Calculated properties

According to r2SCAN+rVV10 with HSE06 band edges, PtSe₂ monolayer in contact with PtTe₂ (remark: this method failed a lab check: a barrier's change between two contacts, against spectra) has an n-type SBH of 0.531 eV and a p-type SBH of 1.21 eV.
According to HSE06, B2 PtAl [Pm3̄m] (remark: without LO-TO splitting) has an ω_max(Γ) of 217 1/cm.